Simulation summary

With r2SCAN and HSE06, we obtain for Sc6IrO12 (R-3) a total (electronic + ionic) dielectric constant of 24.3.

With r2SCAN and r2SCAN+rVV10, we obtain for AgInGeS4 (I-4) a total (electronic + ionic) dielectric constant of 8.9.

Calculations on Rb2K2SeS (Pmn2_1) (-0.5% biaxial strain in the (010) plane) with GGA-PBEsol yield a total (electronic + ionic) dielectric constant of 8.8.

Calculations on bixbyite In2O3 (Ia-3) with HSE06+D3 yield a total (electronic + ionic) dielectric constant of 10.0.

Calculations on ferroelectric LiNbO3 (R3c) with r²SCAN yield a total (electronic + ionic) dielectric constant of 34.4. In experiments on it, the static permittivity is 28 (single crystal, 298 K, component along modulating field).

With GGA-PBEsol, we obtain for K2PtS2 (Cmc2_1) a total (electronic + ionic) dielectric constant of 9.1.

Calculations on GaPSe2S2 (P222) with r2SCAN and r2SCAN+rVV10 yield a total (electronic + ionic) dielectric constant of 6.2.

With r2SCAN+U and HSE06, we obtain for Cu2MnO5 (P-1) a total (electronic + ionic) dielectric constant of 12.8.